Simulation summary

Formula  Space group  Functional  Bulk modulus [GPa]
RbKLi2O2  P4/nmm, No. 129  r2SCAN  27